1. Co47Fe30P23 glass: DFT-r2SCAN (remark: a learned potential made the glass; this method failed its lab check) vibrational thermal conductivity at 300 K 0.85 W/(m K)
2. amorphous Co50Fe21Ta17Nb12: DFT-r2SCAN (remark: a learned potential made the glass; this method failed its lab check) vibrational thermal conductivity at 300 K 0.64 W/(m K)